Calculations on SrMg$_{3}$Ga$_{2}$ intermetallic in P6/mmm with r2SCAN, for the best-conducting or the mean polarisation yield a lowest plasmon energy ħω_p (highest-conductivity or averaged polarization) of 11.38 eV.
Calculations on KZn2(BO3)Cl2 in R32 with r2SCAN meta-GGA yield an ordinary refractive index of 1.549 and a n$_{c}$ of 1.547.